Calculated properties

| crystal | symmetry | system | theory | cubic force at classical thermal amplitudes (% of harmonic) | 100 × τ_4ph⁻¹/τ_total⁻¹ for heat-carrying modes | tunnelling contribution as a percentage of thermal conductivity |
|---|---|---|---|---|---|---|
| Co2FeGa | Fm-3m | at 600 K | DFT (r2SCAN) | 20 | 21 | 3 |
| HfNF | P2_1/c | for T = 600 K | DFT (r2SCAN) | 17 | 14 | 18 |
| RhSbTe | P2_13 | for T = 600 K | DFT (r2SCAN) | 19 | 10 | 3 |
| rock-salt zirconium(III) nitride | - | for T = 300 K | DFT (r2SCAN) | 14 | 22 | 0.00 |
| La3AgSiS7 | P6_3 | for T = 300 K | DFT (r2SCAN) | 17 | 7 | 9 |
| ordered Ba0.25Ca0.75Te | P6_3/mmc | for T = 300 K | r2SCAN+rVV10 | 20 | 8 | 6 |
| MnTaO4 | P-1 | for T = 300 K | r2SCAN+U | 14 | 4 | 4 |
| MnGaAlSe4 | I-4 | at 300 K | r2SCAN+rVV10 | 18 | 8 | 1 |